PbAlO(BO3) [Pnma] was studied in r2SCAN+U+rVV10, where its conventional cell volume (Z = 4) equals 318.9 Å³ and its volume per atom equals 11.39 Å³.
Within SevenNet-l3i5 (machine-learned potential), the Nb-Cu compound Nb3Cu5 [P4/mmm] (remark: doubtful: it relaxed to a cell whose proportions differ from the given one's by over 8%) is found to have a conventional cell volume of 115.2 Å³, a number of formula units Z of 1 and a volume per atom of 14.41 Å³.
Within PBEsol, Zr4Si4Te2SeS [I4mm] is found to have a conventional cell volume of 462.4 Å³ and a number of atoms in the cell of 24.
Within r2SCAN+rVV10, Ga2SbP [I-42d] is found to have a conventional cell volume (16 atoms) of 381.6 Å³ and a volume per atom of 23.85 Å³.
scandium titanium nitride (Sc3Ti4N8) [I4/mmm] was studied in r2SCAN, where its conventional cell volume (Z = 2) equals 318.6 Å³.
Zn2TeSe [P-4m2] was studied in PBE+U, where its conventional cell volume (4 atoms) equals 106.8 Å³ and its volume per atom equals 26.69 Å³.
CSi2 [C2/m] was studied in PBE, where its conventional cell volume (12 atoms) equals 161.5 Å³.
Within r2SCAN+rVV10, LiCa6Mg4ScS12 [C2] is found to have a conventional cell volume (48 atoms) of 962.4 Å³.
Within SevenNet-l3i5 (machine-learned potential), ordered RuGe0.25Si0.75 [R3] is found to have a conventional cell volume (hexagonal axes) of 329.0 Å³, a number of atoms in the cell of 24 and a volume per atom of 13.71 Å³.
Sn2P2S6 [P-1] was studied in r2SCAN+rVV10, where its conventional cell volume equals 497.6 Å³, its number of atoms in the cell equals 20 and its volume per atom equals 24.88 Å³.
Within r2SCAN, indium gallium oxide (InGaO2) [P21/m] is found to have a conventional cell volume of 1009 Å³ and a number of formula units Z of 18.
half-Heusler HfPdSn [F-43m] was studied in r2SCAN, where its conventional cell volume (Z = 4) equals 252.2 Å³.
B33 HfPt was studied in r2SCAN, where its conventional cell volume equals 149.3 Å³ and its number of formula units Z equals 4.
Within MACE-MPA-0 (machine-learned potential), InGa3P2Sb2 [Cmm2] is found to have a conventional cell volume of 424.6 Å³ and a number of atoms in the cell of 16.
SnGeSb4Te8 [Cm] was studied in PBE+D3(BJ), where its conventional cell volume equals 868.0 Å³ and its number of atoms in the cell equals 28.
calcium strontium indium oxide (CaSr2InO) [P4/mmm] was studied in r2SCAN, where its conventional cell volume (Z = 1) equals 132.5 Å³.